1. Li3W(PO4)2 (C2/m): r2SCAN+U sizes of spin moments (with spin-orbit coupling, W) 1.54 μB
2. TaZrScO₆ (#102), under biaxial strain of +2.4% in the (001) plane: MACE-MPA-0+D3(BJ) (machine-learned potential) lowest optical phonon at the zone centre (negative if imaginary) 47.61 cm⁻¹
3. BiLiTe₂O₈ (#15): DFT (r2SCAN) energy of formation -1.24 eV per atom
4. Sr3Ag2Cd2P4 (P-3m1): DFT (r2SCAN) volume 23.6 Å³ per atom
5. Ga₄NiPt₃La₂ (#115), Gaᵢ⁰ defect, 30-atom host supercell, chemical potentials taken from the elemental phases: WC (remark: doubtful: it includes the strain energy of another functional's geometry) defect formation energy 0.47 eV
6. Ca2AlVO5 (Cm): r2SCAN+U and HSE06 (remark: signs depend on the cell's orientation) piezoelectric stress coefficient (e11) -0.16 C/m², piezoelectric stress coefficient (e12) -0.53 C/m², piezoelectric stress coefficient (e13) 0.10 C/m², piezoelectric stress coefficient (e15) -0.29 C/m², piezoelectric stress coefficient (e24) 0.22 C/m², piezoelectric stress coefficient (e26) -0.22 C/m²
7. Ba2PtAgZn (P21/m): DFT (r2SCAN) plasma frequency 2.61 eV, rms Fermi velocity 3.53 ×10⁵ m/s, resistivity times mean free path 28.1 ×10⁻¹⁶ Ω m², lowest plasma frequency 1.88 eV, highest plasma frequency 3.18 eV, resistivity times mean free path along best axis 20.1 ×10⁻¹⁶ Ω m²
8. Au₃Pt₂Sr (#191): DFT (r2SCAN) states at Fermi level with spin-orbit coupling 0.43 per eV per atom
9. Hg₃CdSe₃Te (#160): DFT (r2SCAN) lattice constant a 8.863 Å, lattice constant c 10.88 Å, density 7.261 g/cm³, mean distance to the nearest neighbour 2.688 Å, mean distance from Se to its 4 nearest neighbours 2.689 Å
10. CdCuCoCr (#129), constrained to the CrCoCuIn lattice: PBEsol+DMFT largest lasting moment of a d shell in the paramagnet 3.553 μB, largest instantaneous moment of a d shell 3.793 μB
11. SnCrS₂ (#11): r2SCAN+rVV10 net moment 0.00 μB per atom
12. Zn₂Hg₃TeSe₄ (#44): r2SCAN+rVV10 net moment 0.00 μB per atom
13. SnPd₅Sc₆ (#65): DFT (r2SCAN) states at the Fermi level 0.63 per eV per atom
14. Ta₂InBiO₈ (#2): DFT (r2SCAN) hole Frohlich coupling 5.65, mean longitudinal polar phonon 68 meV
15. C₅H₄N₂O₃S₂ (#2), under biaxial strain of -2.4% in the (001) plane: rVV10 mean electron mass 2.44 electron masses
16. Ga₆Cr₂Hf₃ (#59): DFT (r2SCAN) plasma frequency 1.98 eV, rms Fermi velocity 2.25 ×10⁵ m/s, resistivity times mean free path 30.5 ×10⁻¹⁶ Ω m², lowest plasma frequency 1.85 eV, highest plasma frequency 2.10 eV, resistivity times mean free path along best axis 25.6 ×10⁻¹⁶ Ω m²
17. Al₂AgMgSr(010) slab (#44), 6.8 Å thin film: DFT (PBEsol) work function 3.59 eV
18. Sc₈C₃OS₄ (#166): DFT (r2SCAN) volume 14.9 Å³ per atom
19. InLaO₃ (#11), temp. 600 K: DFT (r2SCAN) median speed (heat carriers along the worst direction) 1.6 km/s, median lifetime (heat carriers along the worst direction) 7.1 ps
20. NaCuMnSe2 (P3m1): DFT (r2SCAN) distance to the next valence band of its spin 0.00 eV
21. Tm2Sn2O7 (Fd-3m), (110) surface: DFT (r2SCAN) surface energy 2.06 J/m²
22. HgCaK₂Sb₂ (#72): r2SCAN+rVV10 energy above hull 34 meV/atom, cohesive energy 2.41 eV/atom, density 4.51 g/cm³, formation energy with spin-orbit coupling -0.691 eV/atom
23. RhY₆O₁₂ (#148): DFT (r2SCAN) rms displacement at 298 K (Y, c) 0.067 Å, rms displacement at 298 K (Y, perpendicular to c) 0.068 Å, rms displacement at 298 K (Rh, c) 0.056 Å, rms displacement at 298 K (Rh, perpendicular to c) 0.056 Å, rms displacement at 298 K (O, c) 0.078 Å, rms displacement at 298 K (O, perpendicular to c) 0.082 Å
24. C40 TaSi₂(213̄1) slab (#181): DFT (r2SCAN) surface energy 2.28 J/m²
25. La₂KTe₃(011) slab (#71): r2SCAN+rVV10 work function 1.90 eV
26. FeMgB₁₄ (#74): DFT (r2SCAN) net moment 0.00 μB per atom
27. YBO₂Te (#36): DFT (r2SCAN) bulk modulus 44 GPa
28. CoPdHfSi₂ (#119): DFT (PBEsol) lowest optical phonon at the zone centre (negative if imaginary) 114.3 cm⁻¹, resistivity from phonons at 300 K (in the basal plane) 36.39 μΩ cm, resistivity from phonons at 300 K (along c) 11.29 μΩ cm, electron-phonon coupling constant λ 0.328, electrons' mean free path at 300 K 6.988 nm
29. Mg₂CaNSb (#123): DFT (PBEsol) bulk modulus 73 GPa
30. VNi2Sn2 (P21/c), double counting: fixed, bands: pbesol, kelvin: 600: PBEsol+DMFT at 600 K with a fixed double counting magnetic ions' share of the states at the poorer edge of the gap by DMFT, taken as 0 if there is no gap or a wide band sets it 0.00 %
31. AgCuLaGe₂ (#119): PET-OMat-S (machine-learned potential) energy of formation -0.50 eV per atom
32. AlTaIr₂ (#139): DFT (r2SCAN) shear modulus 110 GPa, Young's modulus 290 GPa, Poisson ratio 0.32, density 16.4 g/cm³, hydrostatic bulk modulus 275 GPa, universal anisotropy index 0.93